Computed values

With r²SCAN, we obtain for Sc6Co5Zn (Immm) a cell volume V (Z = 2) of 388.6 Å³ and a volume per atom of 16.19 Å³. With r²SCAN, we obtain for ZrMo2O8 (C2/c) a cell volume V of 575.1 Å³ and a number of formula units Z of 4. With PET-OMat-S (machine-learned potential), we obtain for PbSn4Se5 (C2/m) a cell volume V of 564.7 Å³ and a number of formula units Z of 2. With PBE, we obtain for Ge5STe4 (Cm) a cell volume V (20 atoms) of 531.3 Å³. With PET-OMAD-S (machine-learned potential), we obtain for Ba2Ag (R-3m) a cell volume V (hexagonal axes, Z = 3) of 433.5 Å³ and a volume per atom of 48.17 Å³. With MACE-MPA-0 (machine-learned potential), we obtain for TiZrCr (Imma) a cell volume V (Z = 4) of 205.0 Å³ and a volume per atom of 17.08 Å³. Calculations on cubic Mg2Ge with r²SCAN yield a cell volume V (12 atoms) of 258.0 Å³. Calculations on SbH (Ama2) with r²SCAN+D3(BJ) yield a cell volume V (Z = 4) of 163.3 Å³.